When Rb3La3PaS8 [R-3m] is calculated with r2SCAN+rVV10, the average electron effective mass is 1.20 mₑ.
We ran r²SCAN on a nanosheet of 4H-AgI [P63mc] (1L) and found that its average electron effective mass is 0.37 mₑ.
We ran r2SCAN+rVV10 on C20H14F4I2N4O2 [P-1] and found that its average electron effective mass is 3.30 mₑ.
We ran r²SCAN on BaEu2Si3O10 [P21/m] and found that its average electron effective mass is 38.00 mₑ.
When wurtzite GaP [P63mc] (sheared by +1.5% between the [1-100] and [0001] axes) is calculated with HSE06 (remark: doubtful), the average electron effective mass is 0.19 mₑ. Experiment gives unstrained GaP (zincblende, F-43m) an electron mass of 0.35 m_e (X minimum).
We ran HLE17 on Tl2GeI4 [I4/mmm] and found that its average electron effective mass is 0.17 mₑ.
We ran r²SCAN on K2CaSnO4 [P2/m] and found that its average electron effective mass is 0.36 mₑ.
We ran r2SCAN+rVV10 on Cs2TcCl5F [I4mm] and found that its average electron effective mass is 41.00 mₑ.
When In2O3 [Cmc21] (+3% (001) biaxial strain) is calculated with r²SCAN, the average electron effective mass is 0.28 mₑ. Experimentally, unstrained In2O3 (cubic, Ia-3) has an electron mass of 0.3 m_e.
We ran r²SCAN on Ta3O7F [Cmmm] and found that its average electron effective mass is 0.62 mₑ.
When K2PdO3 [C2/m] is calculated with PBEsol, the average electron effective mass is 2.22 mₑ.
We ran r2SCAN+rVV10 on HgBr2 [Cmc21] and found that its average electron effective mass is 0.39 mₑ.
When cubic Bi2Sn2O7 (+2% biaxial strain in (110), no Poisson relaxation) is calculated with PBEsol, the average electron effective mass is 0.38 mₑ.
When BeZn3Se4 [P-43m] (+1.5% uniaxial deformation along [001]) is calculated with LDA, the average electron effective mass is 0.12 mₑ.
We ran r2SCAN+rVV10 on Cs5AsP4S12 [P42/m] and found that its average electron effective mass is 4.40 mₑ.
We ran r²SCAN on CaGaO2Br [C2/m] and found that its average electron effective mass is 0.39 mₑ.
When Au4SiP8 [I41/a] is calculated with r²SCAN, the average electron effective mass is 0.36 mₑ.
When TlSn2Cl5 [I4/mcm] is calculated with r2SCAN+rVV10, the average electron effective mass is 0.62 mₑ.
We ran rVV10 on P2SSe2 [C2/m] (remark: doubtful: the gap is so narrow that the bands may be inverted) and found that its average electron effective mass is 0.17 mₑ.
When Ho3Si3O10F [P21/c] is calculated with r²SCAN, the average electron effective mass is 0.51 mₑ.
When BaAl2SnO6 [R-3] is calculated with HSE06, the average electron effective mass is 0.46 mₑ.
When Ge11C [C2] is calculated with r²SCAN (remark: doubtful), the average electron effective mass is 0.11 mₑ.
We ran PBEsol on NaMgSb [P4/nmm] (+2% uniaxial strain along [110]) and found that its average electron effective mass is 0.39 mₑ.
When Na3Nd2PmTe6 [C2/m] is calculated with r2SCAN+rVV10, the average electron effective mass is 0.44 mₑ.